{"formula": "U2SiO8·2H2O", "sg": "Fddd, No. 70", "case": "electron carriers", "xc": "HSE06 + spin-orbit coupling", "remark": "The electrons are so heavy that they may hop rather than move in bands, which the calculation assumes", "thermoelectric power (TEP) at room temperature with doping of 1e+18 per cubic centimetre [μV K⁻¹]": -770, "thermoelectric power (TEP) at room temperature with doping of 1e+19 per cubic centimetre [μV K⁻¹]": -572, "thermoelectric power (TEP) at room temperature with doping of 1e+20 per cubic centimetre [μV K⁻¹]": -374, "thermoelectric power (TEP) at room temperature with doping of 1e+21 per cubic centimetre [μV K⁻¹]": -178}
{"formula": "AgMo2O8Sc", "sg": "P-3m1, No. 164", "case": "valence-band holes", "xc": "r2SCAN + spin-orbit coupling", "remark": "The holes are so heavy that they may hop rather than move in bands, which the calculation assumes", "thermoelectric power (TEP) at room temperature with doping of 1e+18 per cubic centimetre [μV K⁻¹]": 833, "thermoelectric power (TEP) at room temperature with doping of 1e+19 per cubic centimetre [μV K⁻¹]": 635, "thermoelectric power (TEP) at room temperature with doping of 1e+20 per cubic centimetre [μV K⁻¹]": 436, "thermoelectric power (TEP) at room temperature with doping of 1e+21 per cubic centimetre [μV K⁻¹]": 234}
{"formula": "CdHg3S4", "sg": "I-42m, No. 121", "case": "electron carriers", "xc": "r2SCAN + spin-orbit coupling", "remark": "The undoped crystal's own electrons and holes change the coefficient by 10 μV/K or more up to 10¹⁸ per cm³ at 600 K and up to 10¹⁹ at 900 K, and the second set's often at heavier doping and lower temperature too. Those values hang on the gap, and on giving electrons and holes the same relaxation time. r2SCAN usually makes a gap too narrow. HSE06 gives these bands a gap of 0.82 eV", "thermoelectric power (TEP) at room temperature with doping of 1e+18 per cubic centimetre [μV K⁻¹]": -120, "thermoelectric power (TEP) at room temperature with doping of 1e+19 per cubic centimetre [μV K⁻¹]": -46}
{"formula": "AlGa2Te3", "sg": "C2/m, No. 12", "case": "electron carriers", "xc": "HSE06 + spin-orbit coupling", "thermoelectric power (TEP) at room temperature with doping of 1e+18 per cubic centimetre [μV K⁻¹]": -501, "thermoelectric power (TEP) at room temperature with doping of 1e+19 per cubic centimetre [μV K⁻¹]": -311, "thermoelectric power (TEP) at room temperature with doping of 1e+20 per cubic centimetre [μV K⁻¹]": -154, "thermoelectric power (TEP) at room temperature with doping of 1e+21 per cubic centimetre [μV K⁻¹]": -57}
{"formula": "lüneburgite (Mg3[BPO4(OH)3]2·6H2O)", "case": "valence-band holes", "xc": "r2SCAN + spin-orbit coupling", "remark": "The holes are so heavy that they may hop rather than move in bands, which the calculation assumes", "thermoelectric power (TEP) at room temperature with doping of 1e+18 per cubic centimetre [μV K⁻¹]": 748, "thermoelectric power (TEP) at room temperature with doping of 1e+19 per cubic centimetre [μV K⁻¹]": 550, "thermoelectric power (TEP) at room temperature with doping of 1e+20 per cubic centimetre [μV K⁻¹]": 352, "thermoelectric power (TEP) at room temperature with doping of 1e+21 per cubic centimetre [μV K⁻¹]": 157}
{"formula": "tetragonal F6KRb2Sc", "case": "electron carriers", "xc": "HSE06 + spin-orbit coupling", "thermoelectric power (TEP) at room temperature with doping of 1e+18 per cubic centimetre [μV K⁻¹]": -412, "thermoelectric power (TEP) at room temperature with doping of 1e+19 per cubic centimetre [μV K⁻¹]": -225, "thermoelectric power (TEP) at room temperature with doping of 1e+20 per cubic centimetre [μV K⁻¹]": -61}
{"formula": "AgSe3SrY", "sg": "Cmcm, No. 63", "case": "valence-band holes", "xc": "r2SCAN + spin-orbit coupling", "thermoelectric power (TEP) at room temperature with doping of 1e+18 per cubic centimetre [μV K⁻¹]": 449, "thermoelectric power (TEP) at room temperature with doping of 1e+19 per cubic centimetre [μV K⁻¹]": 261, "thermoelectric power (TEP) at room temperature with doping of 1e+20 per cubic centimetre [μV K⁻¹]": 124, "thermoelectric power (TEP) at room temperature with doping of 1e+21 per cubic centimetre [μV K⁻¹]": 39}
{"formula": "Cu2SiSeS2", "sg": "Imm2", "case": "electrons", "xc": "r2SCAN + spin-orbit coupling", "remark": "The undoped crystal's own electrons and holes change the coefficient by 10 μV/K or more up to 10¹⁸ per cm³ at 600 K and up to 10¹⁹ at 900 K, and the second set's often at heavier doping and lower temperature too. Those values hang on the gap, and on giving electrons and holes the same relaxation time. r2SCAN usually makes a gap too narrow. HSE06 gives these bands a gap of 1.26 eV", "thermoelectric power (TEP) at room temperature with doping of 1e+18 per cubic centimetre [μV K⁻¹]": -484, "thermoelectric power (TEP) at room temperature with doping of 1e+19 per cubic centimetre [μV K⁻¹]": -290, "thermoelectric power (TEP) at room temperature with doping of 1e+20 per cubic centimetre [μV K⁻¹]": -126, "thermoelectric power (TEP) at room temperature with doping of 1e+21 per cubic centimetre [μV K⁻¹]": -30}